DFT results

formula & space group & case & method & remark & result \\
\hline
Pt$_2$PdCoLa$_6$ & No. 146 & - & DFT-r2SCAN & - & energy above the convex hull 108 meV per atom; E$_{coh}$ 5.01 eV per atom; total density of states (TDOS) at E$_F$ 0.72 per eV per atom; band value of the electronic specific heat coefficient 16.9 mJ/(mol K²); theoretical density 7.74 g cm⁻³; spin-orbit-corrected formation energy per atom -0.614 eV per atom \\
NiPdGe & No. 129 & - & PBEsol+DMFT & - & electronic specific heat coefficient C$_{el}$/T 1.212 mJ/(mol K²) \\
Al$_3$CoLa$_3$Si$_2$ & No. 189 & - & PBEsol+DMFT & - & electronic specific heat coefficient C$_{el}$/T 8.748 mJ/(mol K²) \\
Ag5(SeO4)F2 & Amm2 & - & DFT-r2SCAN & - & energy above the convex hull 125 meV per atom; E$_{coh}$ 3.10 eV per atom; total density of states (TDOS) at E$_F$ 0.07 per eV per atom; band value of the electronic specific heat coefficient 2.2 mJ/(mol K²); theoretical density 6.37 g cm⁻³ \\
Ba2PtBi6 & P-3m1 & - & r2SCAN+rVV10 & - & energy above the convex hull 97 meV per atom; E$_{coh}$ 3.41 eV per atom; total density of states (TDOS) at E$_F$ 0.69 per eV per atom; band value of the electronic specific heat coefficient 14.58 mJ/(mol K²); theoretical density 9.96 g cm⁻³; spin-orbit-corrected formation energy per atom -0.538 eV per atom \\
PdRh$_6$Cr & No. 123 & - & PBEsol+DMFT & - & electronic specific heat coefficient C$_{el}$/T 38.000 mJ/(mol K²) \\
RuCrMo$_2$N$_4$ & No. 156 & P3m1 ordering, 4% unlike pairs & PBEsol+DMFT & - & electronic specific heat coefficient C$_{el}$/T 20.080 mJ/(mol K²) \\
ZrMn3 & R-3m & - & DFT-r2SCAN & - & energy above the convex hull 49 meV per atom; E$_{coh}$ 3.92 eV per atom; total density of states (TDOS) at E$_F$ 0.66 per eV per atom; band value of the electronic specific heat coefficient 6.20 mJ/(mol K²); theoretical density 6.63 g cm⁻³ \\
HfNbB$_2$ & No. 38 & - & PBEsol+DMFT & doubtful: differences from other cells or methods may come from unequal k-meshes, smearings or other settings & electronic specific heat coefficient C$_{el}$/T 3.420 mJ/(mol K²) \\
SmCoGa5 & P4/mmm & - & DFT-r2SCAN & - & energy above the convex hull 8 meV per atom; total density of states (TDOS) at E$_F$ 0.26 per eV per atom; band value of the electronic specific heat coefficient 4.27 mJ/(mol K²); theoretical density 7.62 g cm⁻³ \\
Zr$_3$Te$_4$ & No. 12 & - & r2SCAN+rVV10 & - & energy above the convex hull 14 meV per atom; E$_{coh}$ 5.06 eV per atom; total density of states (TDOS) at E$_F$ 0.51 per eV per atom; band value of the electronic specific heat coefficient 8.40 mJ/(mol K²); theoretical density 6.83 g cm⁻³; spin-orbit-corrected formation energy per atom -1.056 eV per atom \\
CoNbHfSi$_2$ & No. 12 & - & PBEsol+DMFT & - & electronic specific heat coefficient C$_{el}$/T 7.980 mJ/(mol K²) \\
AlGa$_2$AuSr & No. 44 & - & DFT-r2SCAN & - & energy above the convex hull 0.0 meV per atom; E$_{coh}$ 3.49 eV per atom; total density of states (TDOS) at E$_F$ 0.32 per eV per atom; band value of the electronic specific heat coefficient 3.70 mJ/(mol K²); theoretical density 7.14 g cm⁻³; spin-orbit-corrected formation energy per atom -0.611 eV per atom \\
Ni6AlSi & P4/mmm & - & DFT-r2SCAN & - & energy above the convex hull 42 meV per atom; E$_{coh}$ 4.91 eV per atom; total density of states (TDOS) at E$_F$ 0.63 per eV per atom; band value of the electronic specific heat coefficient 11.84 mJ/(mol K²); theoretical density 7.88 g cm⁻³ \\
filled skutterudite Ru$_4$LaAs$_{12}$ & - & - & DFT-r2SCAN & - & C$_V$ at 50 K 88 J/(mol K); C$_V$ at 100 K 243 J/(mol K); C$_V$ at 200 K 364 J/(mol K); C$_V$ at 298 K 394 J/(mol K); C$_V$ at 600 K 416 J/(mol K); C$_V$ at 1000 K 422 J/(mol K) \\
Bi$_2$IrSr$_6$ & No. 189 & - & r2SCAN+rVV10 & - & energy above the convex hull 66 meV per atom; E$_{coh}$ 3.37 eV per atom; total density of states (TDOS) at E$_F$ 0.29 per eV per atom; band value of the electronic specific heat coefficient 6.12 mJ/(mol K²); theoretical density 5.94 g cm⁻³ \\
Pt$_2$Sc$_5$Sb & No. 140 & - & DFT-r2SCAN & - & energy above the convex hull 24 meV per atom; E$_{coh}$ 5.30 eV per atom; total density of states (TDOS) at E$_F$ 0.65 per eV per atom; band value of the electronic specific heat coefficient 12.16 mJ/(mol K²); theoretical density 7.25 g cm⁻³; spin-orbit-corrected formation energy per atom -1.044 eV per atom \\
RuPtO$_4$ & No. 65 & - & DFT-r2SCAN & - & energy above the convex hull 7 meV per atom; E$_{coh}$ 4.81 eV per atom; total density of states (TDOS) at E$_F$ 0.06 per eV per atom; band value of the electronic specific heat coefficient 0.78 mJ/(mol K²); theoretical density 9.30 g cm⁻³; spin-orbit-corrected formation energy per atom -0.940 eV per atom \\
Al$_3$BP$_2$As$_2$ & No. 25 & - & DFT-r2SCAN & - & wavenumber of the lowest-lying optical phonon at the Brillouin zone centre (negative if imaginary) 86.04 cm-1; isotropically averaged linear thermal expansion coefficient (TEC) at 300 K 4.284 10⁻⁶/K; heat-capacity-weighted average of the mode Grüneisen parameters at 300 K 0.676; heat capacity at 300 K under constant pressure 164.40 J/(mol K); entropy at 298.15 K 171.84 J/(mol K) \\
VS$_3$O$_9$ & No. 9 & - & r2SCAN+U & - & entropy of lattice vibrations at 50 K 30 J/(mol K); entropy of lattice vibrations at 100 K 82 J/(mol K); entropy of lattice vibrations at 200 K 177 J/(mol K); entropy of lattice vibrations at 298 K 255 J/(mol K); entropy of lattice vibrations at 600 K 428 J/(mol K); entropy of lattice vibrations at 1000 K 577 J/(mol K) \\
GaSr$_4$As$_4$ & No. 137 & - & r2SCAN+rVV10 & - & energy above the convex hull 56 meV per atom; E$_{coh}$ 3.75 eV per atom; total density of states (TDOS) at E$_F$ 0.52 per eV per atom; band value of the electronic specific heat coefficient 11.16 mJ/(mol K²); theoretical density 4.59 g cm⁻³ \\
YAsSe & No. 129 & - & DFT-r2SCAN & - & energy above the convex hull 22 meV per atom; E$_{coh}$ 4.81 eV per atom; total density of states (TDOS) at E$_F$ 0.12 per eV per atom; band value of the electronic specific heat coefficient 0.84 mJ/(mol K²); theoretical density 6.03 g cm⁻³ \\
Li4AgCu3F12 & Im-3 & - & r2SCAN+U & - & energy above the convex hull 43 meV per atom; total density of states (TDOS) at E$_F$ 0.48 per eV per atom; band value of the electronic specific heat coefficient 22.8 mJ/(mol K²); theoretical density 4.62 g cm⁻³ \\
VNiIrPt & Pmmm & - & PBEsol+DMFT & - & electronic specific heat coefficient C$_{el}$/T 13.704 mJ/(mol K²) \\